Computed values

P-type conduction in Ga₇BN₈ [Cm] was studied in r²SCAN + SOC, where its Seebeck coefficient (1e+18 cm⁻³ doping, 300 K) equals 625 μV/K, its Seebeck coefficient (1e+19 cm⁻³ doping, 300 K) equals 427 μV/K, its Seebeck coefficient (1e+20 cm⁻³ doping, 300 K) equals 235 μV/K and its Seebeck coefficient (1e+21 cm⁻³ doping, 300 K) equals 88 μV/K. LuAl₃C₃ [P6₃/mmc] was studied in r²SCAN+rVV10, where its total magnetic moment per atom equals 0.0 μB per atom. Within HSE06, F at an interstitial site paired with O at an interstitial site in 4H-silicon carbide is found to have a binding energy E_b (p-type limit, E_F = E_v, energy released on pairing) of 1.18 eV, a binding energy E_b (E_F = E_v + E_g/2, energy released on pairing) of 1.23 eV, a binding energy E_b (n-type limit, E_F = E_c, energy released on pairing) of -0.06 eV and a binding energy E_b (neutral pair from neutral constituents, energy released on pairing) of 1.95 eV. Within r2SCAN, calcium nitride hydride (Ca₂NH) [Fd3̄m] is found to have a band-gap shift per unit pressure of 5.6 meV/GPa, a theoretical slope of E_g versus the natural logarithm of volume of -0.33 eV, a theoretical direct-gap volume deformation potential a_V of -0.49 eV and a B of 59.0 GPa. Within r2SCAN, LaRhSb [Pnma] is found to have a d_NN(Rh–Sb) of 2.72 Å and a d_NN(La–Rh) of 3.14 Å. tin(II) metaphosphate (SnP₂O₆) [Cc] was studied in r2SCAN, where its electron effective mass m_e* at 21° from the (001) normal equals 0.90 m_0, its effective mass of electrons in the [101̄] direction equals 1.9 m_0 and its electron effective mass along [010] equals 2.6 m_0. Within r²SCAN+rVV10, BaAcCoNiC4 [P41] is found to have a volumetric mass density of 7.41 g/cc and an E_coh of 5.98 eV atom⁻¹. Within SCC-DFTB+LJ (tight binding), C₄₀H₂₄S₂ [P1̄] (under 3 GPa) is found to have an average electron effective mass of 2.36 m_0. Within r2SCAN, TiTa2V2B6 [Cmmm] is found to have a σ_abs/V for a small spherical nanoparticle in water at λ = 400–700 nm of 13 μm²/μm³ and a σ_abs/V for a small spherical nanoparticle in water at λ = 700–1350 nm of 4.8 μm²/μm³. Within HSE06 + SOC, electrons as charge carriers in cesium hexafluoroantimonate (CsSbF₆) [R3̄] is found to have a Seebeck coefficient (1e+18 cm⁻³ doping, 900 K) of -609 μV/K, a Seebeck coefficient (1e+19 cm⁻³ doping, 900 K) of -412 μV/K, a Seebeck coefficient (1e+20 cm⁻³ doping, 900 K) of -221 μV/K and a Seebeck coefficient (1e+21 cm⁻³ doping, 900 K) of -69 μV/K. Cs₄KCuO₂S [P4/mmm] was studied in r²SCAN+rVV10, where its d_NN(Cu–O) equals 1.78 Å, its d_NN(K–O) equals 2.55 Å, its d_NN(Cs–O) equals 2.94 Å and its d_NN(Cs–S) equals 3.64 Å. Y3PSe2 [Immm] was studied in r2SCAN, where its mean net atomic charge of Y from Bader analysis equals 1.75 e, its mean net atomic charge of P from Bader analysis equals -2.14 e and its mean net atomic charge of Se from Bader analysis equals -1.56 e. a ZnPdF₆(011̄2) slab [R3̄] (F-terminated, with 2 F beneath, from the bulk band edges) was studied in HSE06, where its surface IP equals 11.0 eV. Ag₂ZnAl [Cm] was studied in r2SCAN, where its bare conduction-electron plasma energy E_p equals 7.60 eV, its smallest principal value of unscreened ħω_p equals 7.43 eV, its position of the lowest plasmon resonance equals 11.20 eV, its −Re(ε)/Im(ε) at a wavelength of 633 nm equals 0.41, its opaque-surface solar absorptance α_sol equals 27 % and its T_vis of a 10 nm film equals 18 %. SrLaAuTe₃ [Cmcm] was studied in r²SCAN+rVV10, where its electron effective mass along the a axis equals 0.43 m_0, its electron effective mass along [010] equals 1.0 m_0 and its electron effective mass along [001] equals 1.2 m_0. a Fm3̄m Pd(111)/Fm3̄m HfO₂(111) stack was studied in r²SCAN+rVV10 with HSE06 band edges (remark: this method failed a lab check: a barrier's change between two metals on one substrate), where its φ_Bn equals 2.76 eV and its φ_Bp equals 2.68 eV. Within r²SCAN, from the Fermi surface, TaReMnB₂ [P4/mbm] is found to have an average plasma frequency of 2.52 eV. Within r2SCAN, MgPa₂O₆ [Pnnm] is found to have an energy above the convex hull of 78 meV/atom, an E_coh of 7.09 eV atom⁻¹, a volumetric mass density of 7.17 g/cc and a formation energy per atom including spin-orbit coupling of -3.614 eV atom⁻¹. NaCeIrH₆ [F4̄3m] was studied in r2SCAN, where its V/N equals 11 Å³ per atom. PmBiO₂Br₂ [P4mm] was studied in r²SCAN+rVV10, where its electron DOS effective mass equals 0.29 m_0, its conduction-band effective DOS at 300 K equals 3.9e+18 per cm³, its energy offset of the second conduction band from the first equals 2.55 eV, its effective mass of a hole (m*_h) equals 1.6 m_0, its valence-band density-of-states effective mass equals 4.5 m_0 and its valence-band effective DOS at 300 K equals 2.4e+20 per cm³. Within r2SCAN, calcium fluoride (CaF₂) [Fm3̄m] (uniaxial strain ∥ [111]: -2.25%, transverse dimensions constant) is found to have an energy relative to the unstrained structure of 3.800 meV/atom and a σ (uniaxial, tension positive) of -3.373 GPa. Within HSE06 + SOC, electrons as charge carriers in gold(I) iodide (AuI) [P4₂/ncm] is found to have a Seebeck coefficient (1e+18 cm⁻³ doping, 900 K) of -724 μV/K, a Seebeck coefficient (1e+19 cm⁻³ doping, 900 K) of -526 μV/K, a Seebeck coefficient (1e+20 cm⁻³ doping, 900 K) of -329 μV/K and a Seebeck coefficient (1e+21 cm⁻³ doping, 900 K) of -148 μV/K. Within rVV10, a sheet of Mo2SeTe3 [Pm] (1 layer) is found to have a cleaving energy of 0.4 J/m2. Within r²SCAN+rVV10 with HSE06 band edges, an I4/mmm In(101)/Pnma BeAl₂O₄(100) stack, coincidence cell 3 (remark: this method failed a lab check: a barrier's change between two metals on one substrate) is found to have a φ_Bn of 4.38 eV and a φ_Bp of 4.02 eV.